Within DFT-r2SCAN, LiCaTiTaO6 (R3, #146) is found to have a calculated band-gap energy of 3.60 eV.